DFT results

| Compound | Space group | Case | Method | Remark | Work function [eV] |
|---|---|---|---|---|---|
| Cu3AsSe3S(001) surface | No. 8 | terminated by 2 Se over 2 Cu | r²SCAN | - | 5.55 |
| CaAuSb(10-12) surface | No. 186 | terminated by a half-occupied layer of Au over Sb | r²SCAN | - | 3.80 |
| Hf5Al3N | P63/mcm | (0001) surface, ending in 2 Hf (out of Hf2N) over Hf3Al3 | r²SCAN | - | 3.03 |
| CuGe2P3(010) surface | No. 9 | thickness t = 11.3 Å | PBEsol | doubtful | 4.72 |
| NbWSSe3 | Pmn21 | sheet, 3 layers | HSE06+D3(BJ) | doubtful | 5.71 |
| antiperovskite Sc3InN | Pm-3m | (210) surface | r²SCAN | - | 3.33 |
| TiCoGa2 | Cmcm | (001) surface, 6.2 Å film | TM | - | 4.22 |
| MnIr3(0001) surface | No. 194 | - | r²SCAN | - | 5.13 |
| Mn3ZnC(111) surface | No. 221 | terminated by C over Mn3Zn | r²SCAN | - | 5.12 |
| LuCuGa2(021) surface | No. 63 | - | r²SCAN | - | 3.48 |
| CrRu4Ga3(114) surface | No. 139 | - | PBEsol | - | 4.81 |
| Ruddlesden-Popper Sr3Fe2O7(001) surface | - | terminated by O over Sr | r²SCAN | - | 2.89 |
| CeRhZn2 | Cmcm | (010) surface | r²SCAN | - | 2.81 |
| Ti3WC4 | R-3m | (01-18) surface | PBEsol | - | 4.06 |
| LaNiBN(001) surface | No. 129 | spin-paired calculation | r²SCAN | - | 2.11 |
| SrAg3Sb2(01-12) surface | No. 164 | - | r²SCAN | - | 4.60 |